barium gallium molybdenum sulfide BaGa$_{2}$MoS$_{6}$ [P2$_{1}$, monoclinic] by r2SCAN -> cell volume V (80 atoms) 2034 Å³
Rh$_{2}$Pd$_{7}$ intermetallic [P$\bar{3}$1m, trigonal] by PBEsol -> cell volume V (9 atoms) 128.7 Å³, volume per atom 14.31 Å³
GeCl$_{2}$Br$_{2}$ [C2/c, monoclinic] by HSE06+D3 -> cell volume V (20 atoms) 716.4 Å³, volume per atom 35.82 Å³
GeSiO$_{4}$ [Cmmm, orthorhombic] by revPBE+D3(BJ) -> cell volume V 104.4 Å³, number of formula units Z 2
Ga3Al2AsBi4 [Imm2] by PBEsol -> cell volume V (Z = 2) 597.0 Å³
K2CaZnSTe2 [Cm] by PBEsol -> cell volume V 454.2 Å³, number of atoms in the cell 14
hafnium zirconium sulfide Hf$_{3}$ZrS$_{8}$ [P$\bar{4}$m2, tetragonal] by SevenNet-l3i5 (machine-learned potential) -> cell volume V 249.8 Å³, number of formula units Z 1
TiGe [Cmcm] by LDA -> cell volume V 121.1 Å³, number of formula units Z 4
BeHg2S3 [Imm2] by PBEsol -> cell volume V 250.4 Å³, number of formula units Z 2
hcp Y [P6$_{3}$/mmc, hexagonal] by PBE+rVV10L -> cell volume V 64.67 Å³, number of atoms in the cell 2, volume per atom 32.34 Å³
Heusler Fe$_{2}$VSn by vdW-DF3-opt2 -> cell volume V (16 atoms) 212.0 Å³
HgAlSI [P3m1, trigonal] by PET-MAD-S 1.6+D3(BJ) (machine-learned potential) -> cell volume V (Z = 1) 116.5 Å³
CaHF [F$\bar{4}$3m, cubic] by SevenNet-l3i5 (machine-learned potential) -> cell volume V 163.7 Å³, number of atoms in the cell 12
ZrNiCuAl [F-43m] by SOGGA11 -> cell volume V 245.2 Å³, number of formula units Z 4
Sc$_{2}$Se$_{2}$Te [Immm, orthorhombic] by HSE06 -> cell volume V 269.8 Å³, number of atoms in the cell 10, volume per atom 26.98 Å³
InAlPAs [R3m, rhombohedral] by GFN1-xTB (tight binding) -> cell volume V (hexagonal axes) 283.1 Å³, number of formula units Z 3, volume per atom 23.59 Å³
magnesium palladium hydride Mg$_{2}$PdH$_{4}$ [I4/mmm, tetragonal] by PBEsol -> cell volume V 124.7 Å³, number of formula units Z 2
strontium iridium oxide SrIrO$_{4}$ [C2/c, monoclinic] by PBEsol -> cell volume V 352.2 Å³, number of formula units Z 4, volume per atom 14.68 Å³
ZnBeTe2 [P-4m2] by r2SCAN+rVV10 -> cell volume V 100.7 Å³, number of atoms in the cell 4
lanthanum yttrium lutetium oxide LaY$_{2}$LuO$_{6}$ [Cm, monoclinic] by MACE-MPA-0 (machine-learned potential) -> cell volume V 287.0 Å³, number of formula units Z 2
cesium lithium cadmium fluoride CsLiCdF$_{6}$ [P312, trigonal] by r2SCAN -> cell volume V 163.6 Å³, number of formula units Z 1
C$_{14}$Cl$_{8}$S$_{2}$ [P2$_{1}$/c, monoclinic] by rVV10 -> cell volume V 814.1 Å³, number of atoms in the cell 48
YInSe2 [R-3m] by HSE06+D3 -> cell volume V (hexagonal axes, Z = 3) 323.4 Å³
cadmium silicide Cd$_{7}$Si [P4/mmm, tetragonal] by r2SCAN -> cell volume V 169.3 Å³, number of formula units Z 1
CeGe7O16 [P1] by r2SCAN -> cell volume V 757.9 Å³, number of atoms in the cell 48, volume per atom 15.79 Å³
I8BrCl3 [P1] by rVV10 -> cell volume V 468.4 Å³, number of formula units Z 1, volume per atom 39.04 Å³
PbSi$_{4}$CGe$_{4}$ [R3m, rhombohedral] by r2SCAN -> cell volume V (hexagonal axes, Z = 3) 622.3 Å³, volume per atom 20.74 Å³
Cd$_{3}$Mn$_{3}$S$_{2}$Se$_{4}$ [P$\bar{3}$m1, trigonal] by r2SCAN (remark: not the ground state) -> cell volume V 248.9 Å³, number of atoms in the cell 12, volume per atom 20.74 Å³
Y3Cu4Ge2Si2 [Immm] by r2SCAN -> cell volume V (22 atoms) 378.0 Å³
ordered HgS$_{0.6}$Te$_{0.4}$ [I4/mmm, tetragonal] by LDA -> cell volume V 458.0 Å³, number of atoms in the cell 20
magnesium platinum silicide MgPtSi [Pnma, orthorhombic] by r2SCAN -> cell volume V (12 atoms) 191.6 Å³
Rb$_{2}$GeF$_{6}$ [P4$_{2}$/mnm, tetragonal] by r2SCAN -> cell volume V (18 atoms) 409.5 Å³, volume per atom 22.75 Å³